First-principles data

| compound | symmetry | functional | remark | magnetic moment per atom [μB per atom] |
|---|---|---|---|---|
| CoPb2SbO6 | No. 225 | GGA-PBEsol | doubtful: the cells may be in different spin or electronic states, so their differences needn't come from the stated change | 0.35 |
| MoSrF6 | No. 5 | r²SCAN | - | 0.25 |
| C40 NbSi2 | P6222 | revPBE | - | 0.00 |
| Ru3NiZr4 | No. 229 | r²SCAN | - | 0.00 |
| Mn8Ba8O21 | No. 6 | r²SCAN | - | 0.00 |
| FeBa2N2 | No. 12 | r²SCAN | - | 0.00 |
| Sc2VRe3 | R-3m | r²SCAN | the magnetic order is undecided | 0.03 |
| W2PdMgO8 | No. 131 | r²SCAN | - | 0.00 |